PdP2 (C2/c) / GGA-PBEsol / unit cell volume 197.0 Å³ / number of formula units Z 4 / volume per atom 16.42 Å³
Sc5Hf3As8 (R-3m, No. 166) / r2SCAN meta-GGA / unit cell volume (hexagonal axes, 48 atoms) 964.8 Å³
Ca3Ni2Pb12 (I4/mmm, No. 139) / r2SCAN meta-GGA / unit cell volume 940.1 Å³ / number of formula units Z 2 / volume per atom 27.65 Å³
CeNiSi (P63/mmc, No. 194) / r2SCAN meta-GGA / cell volume (6 atoms) 111.5 Å³ / volume per atom 18.58 Å³
MgTaPt2 (P4/mmm) / DFT-LDA / cell volume V 61.42 Å³ / number of atoms in the cell 4
Ag12Ga3Sn (P4/mmm, No. 123) / HSE06 hybrid DFT / cell volume (16 atoms) 284.1 Å³ / volume per atom 17.76 Å³
Hf2MgN (Cmcm, No. 63) / HSE06 hybrid DFT / unit cell volume (Z = 4) 269.0 Å³
Al4Se5S (Cm, No. 8) / DFT-LDA / cell volume V (20 atoms) 432.9 Å³ / volume per atom 21.64 Å³